{"compound": "Ac3BiSn4O14", "space_group": "R-3m", "method": "r2SCAN", "energy separation between the two highest valence bands [eV]": 0.13}
{"compound": "Li3PmTb2Se6", "space_group": "C2/m", "method": "r2SCAN", "energy separation between the two highest valence bands [eV]": 0.08}
{"compound": "TaOBr2Cl", "space_group": "C2/m", "method": "r2SCAN+rVV10", "energy separation between the two highest valence bands [eV]": 0.08}
{"compound": "Rb2NaLuI6", "space_group": "Fm-3m", "method": "r2SCAN+rVV10", "energy separation between the two highest valence bands [eV]": 0.00}
{"compound": "Mg6SnO8", "space_group": "Fm-3m", "method": "r2SCAN", "energy separation between the two highest valence bands [eV]": 0.00}
{"compound": "BaBiSe3", "space_group": "P212121", "method": "r2SCAN+rVV10", "energy separation between the two highest valence bands [eV]": 0.00}
{"compound": "NaCuTiSe3", "space_group": "P21/m", "method": "r2SCAN", "energy separation between the two highest valence bands [eV]": 0.20}
{"compound": "Cs2Ga6Ge3S14", "space_group": "P-3m1", "method": "r2SCAN+rVV10", "energy separation between the two highest valence bands [eV]": 1.18}
{"compound": "Sr2Fe(CN)2", "space_group": "Ibam", "method": "r2SCAN", "energy separation between the two highest valence bands [eV]": 0.18}
{"compound": "Nb3AsP6O24", "space_group": "R3", "method": "r2SCAN", "energy separation between the two highest valence bands [eV]": 1.09}
{"compound": "Zn5In2S8", "space_group": "I-4m2", "method": "r2SCAN", "energy separation between the two highest valence bands [eV]": 0.01}
{"compound": "TlAcTa2O7", "space_group": "P4/mmm", "method": "r2SCAN", "energy separation between the two highest valence bands [eV]": 0.00}
{"compound": "ZnSnTeO6", "space_group": "P-31c", "method": "r2SCAN", "energy separation between the two highest valence bands [eV]": 0.00}
{"compound": "APP-II (NH4PO3)", "method": "r2SCAN+rVV10", "energy separation between the two highest valence bands [eV]": 0.00}
{"compound": "Ac6UO12", "space_group": "R-3", "method": "r2SCAN", "energy separation between the two highest valence bands [eV]": 0.00}
{"compound": "BeCdSn2As4", "space_group": "I-42m", "method": "r2SCAN+rVV10", "energy separation between the two highest valence bands [eV]": 0.00}
{"compound": "Ba3Te2O9", "space_group": "P63/mmc", "method": "r2SCAN", "energy separation between the two highest valence bands [eV]": 0.00}
{"compound": "RhSbP", "space_group": "P21/c", "method": "r2SCAN", "energy separation between the two highest valence bands [eV]": 0.00}
{"compound": "PbB2O3F2", "space_group": "P31m", "method": "r2SCAN", "energy separation between the two highest valence bands [eV]": 0.31}
{"compound": "Cs3PbIn3Br8", "space_group": "R-3m", "method": "r2SCAN+rVV10", "energy separation between the two highest valence bands [eV]": 0.04}
{"compound": "Bi3S4Cl", "space_group": "C2/m", "method": "r2SCAN+rVV10", "energy separation between the two highest valence bands [eV]": 0.90}
{"compound": "Ba3MgTa2O9", "space_group": "P-3m1", "method": "r2SCAN", "energy separation between the two highest valence bands [eV]": 0.00}
{"compound": "chalcopyrite ZnSnSb2", "method": "r2SCAN+rVV10", "energy separation between the two highest valence bands [eV]": 0.00}
{"compound": "C8H4Cu2IN5", "space_group": "C2/c", "method": "r2SCAN+rVV10", "energy separation between the two highest valence bands [eV]": 0.00}